Simulation summary

1. LaAu5Ga3 (Cmcm): r2SCAN Im ε_inter at ħω = 0.5 eV 71, Im ε_inter at ħω = 0.75 eV 58, Im ε_inter at ħω = 1 eV 54, Im ε_inter at ħω = 1.25 eV 42, Im ε_inter at ħω = 1.5 eV 32, Im ε_inter at ħω = 2 eV 18
2. CrHfN (P4/nmm): r2SCAN Im ε_inter at ħω = 3 eV 13, Im ε_inter at ħω = 5 eV 7.8
3. BaScB₁₂ (Fm3̄m, no. 225): r2SCAN Im ε_inter at ħω = 3 eV 5.3, Im ε_inter at ħω = 5 eV 10
4. NiZn8Ga2 (C2/m): r2SCAN Im ε_inter at ħω = 3 eV 16, Im ε_inter at ħω = 5 eV 3.3
5. TiV2Si6 (C222): r2SCAN Im ε_inter at ħω = 0.5 eV 46, Im ε_inter at ħω = 0.75 eV 26, Im ε_inter at ħω = 1 eV 21, Im ε_inter at ħω = 1.25 eV 18, Im ε_inter at ħω = 1.5 eV 16, Im ε_inter at ħω = 2 eV 24
6. ZrVFe4 (F-43m): r2SCAN Im ε_inter at ħω = 0.5 eV 62, Im ε_inter at ħω = 0.75 eV 47, Im ε_inter at ħω = 1 eV 40, Im ε_inter at ħω = 1.25 eV 38, Im ε_inter at ħω = 1.5 eV 42, Im ε_inter at ħω = 2 eV 27
7. Sc2AuIn (Fm-3m): r2SCAN Im ε_inter at ħω = 0.5 eV 28, Im ε_inter at ħω = 0.75 eV 14, Im ε_inter at ħω = 1 eV 18, Im ε_inter at ħω = 1.25 eV 13, Im ε_inter at ħω = 1.5 eV 13, Im ε_inter at ħω = 2 eV 12
8. Ca₂IrSn₈ (P4/mmm, no. 123): r2SCAN Im ε_inter at ħω = 3 eV 13, Im ε_inter at ħω = 5 eV 5.9
9. Y₂Pd₄Pt₂B (I4/mmm, no. 139): r2SCAN Im ε_inter at ħω = 0.5 eV 58, Im ε_inter at ħω = 0.75 eV 39, Im ε_inter at ħω = 1 eV 27, Im ε_inter at ħω = 1.25 eV 23, Im ε_inter at ħω = 1.5 eV 21, Im ε_inter at ħω = 2 eV 21
10. Y₃Rh₂Pt (P4/mmm, no. 123): r2SCAN Im ε_inter at ħω = 0.5 eV 68, Im ε_inter at ħω = 0.75 eV 52, Im ε_inter at ħω = 1 eV 25, Im ε_inter at ħω = 1.25 eV 18, Im ε_inter at ħω = 1.5 eV 14, Im ε_inter at ħω = 2 eV 9.1
11. MgNiRuSi (F-43m): r2SCAN Im ε_inter at ħω = 0.5 eV 46, Im ε_inter at ħω = 0.75 eV 34, Im ε_inter at ħω = 1 eV 27, Im ε_inter at ħω = 1.25 eV 24, Im ε_inter at ħω = 1.5 eV 21, Im ε_inter at ħω = 2 eV 15
12. BaAuAlGe₂ (I4mm, no. 107): r2SCAN Im ε_inter at ħω = 0.5 eV 84, Im ε_inter at ħω = 0.75 eV 23, Im ε_inter at ħω = 1 eV 18, Im ε_inter at ħω = 1.25 eV 21, Im ε_inter at ħω = 1.5 eV 19, Im ε_inter at ħω = 2 eV 12
13. Sr₃Zn₄ (Cmcm, no. 63): r2SCAN Im ε_inter at ħω = 0.5 eV 73, Im ε_inter at ħω = 0.75 eV 48, Im ε_inter at ħω = 1 eV 31, Im ε_inter at ħω = 1.25 eV 23, Im ε_inter at ħω = 1.5 eV 22, Im ε_inter at ħω = 2 eV 12
14. Nb₃Mo₃Al₂ (R32, no. 155): r2SCAN Im ε_inter at ħω = 0.5 eV 112, Im ε_inter at ħω = 0.75 eV 75, Im ε_inter at ħω = 1 eV 51, Im ε_inter at ħω = 1.25 eV 39, Im ε_inter at ħω = 1.5 eV 30, Im ε_inter at ħω = 2 eV 27
15. Ta₄W₃Cr (P4/mmm, no. 123): r2SCAN Im ε_inter at ħω = 3 eV 19, Im ε_inter at ħω = 5 eV 21
16. Ni9SnGe2 (P4/mmm): r2SCAN Im ε_inter at ħω = 3 eV 8.7, Im ε_inter at ħω = 5 eV 9.0
17. LaAl₃ (lanthanum trialuminide) (Cmcm, no. 63): r2SCAN Im ε_inter at ħω = 0.5 eV 61, Im ε_inter at ħω = 0.75 eV 51, Im ε_inter at ħω = 1 eV 46, Im ε_inter at ħω = 1.25 eV 39, Im ε_inter at ħω = 1.5 eV 33, Im ε_inter at ħω = 2 eV 28
18. Cr2As (P-62m): r2SCAN Im ε_inter at ħω = 3 eV 14, Im ε_inter at ħω = 5 eV 8.9
19. Ti₈Sn₄ON₃ (P3̄m1, no. 164): r2SCAN Im ε_inter at ħω = 3 eV 11, Im ε_inter at ħω = 5 eV 9.5
20. Pd₆GaBi (P4/mmm, no. 123): r2SCAN Im ε_inter at ħω = 3 eV 14, Im ε_inter at ħω = 5 eV 6.0
21. LuPdIn (P6̄2m, no. 189): r2SCAN Im ε_inter at ħω = 0.5 eV 23, Im ε_inter at ħω = 0.75 eV 27, Im ε_inter at ħω = 1 eV 30, Im ε_inter at ħω = 1.25 eV 32, Im ε_inter at ħω = 1.5 eV 24, Im ε_inter at ħω = 2 eV 16
22. Mg₂CuGa (Cmcm, no. 63): r2SCAN Im ε_inter at ħω = 3 eV 12, Im ε_inter at ħω = 5 eV 3.2
23. Ti₂CuSi₄ (Cmcm, no. 63): r2SCAN Im ε_inter at ħω = 0.5 eV 49, Im ε_inter at ħω = 0.75 eV 48, Im ε_inter at ħω = 1 eV 30, Im ε_inter at ħω = 1.25 eV 27, Im ε_inter at ħω = 1.5 eV 27, Im ε_inter at ħω = 2 eV 24
24. Mg₂ZnGa (Amm2, no. 38): r2SCAN Im ε_inter at ħω = 0.5 eV 32, Im ε_inter at ħω = 0.75 eV 17, Im ε_inter at ħω = 1 eV 15, Im ε_inter at ħω = 1.25 eV 15, Im ε_inter at ħω = 1.5 eV 29, Im ε_inter at ħω = 2 eV 36